DFT results

r²SCAN predicts that tetragonal Au2Ca5N4 (P4/ncc, no. 130) has an energy above the convex hull of 20 meV/atom, a cohesion energy of 4.14 eV per atom, a calculated density of 5.23 g/cc and a SOC-corrected formation energy of -0.830 eV per atom. r²SCAN+rVV10 predicts that monoclinic SnSr3N (C2/m, no. 12) has an energy above the convex hull of 23 meV/atom, a cohesion energy of 3.62 eV per atom, a calculated density of 4.41 g/cc and a SOC-corrected formation energy of -0.805 eV per atom.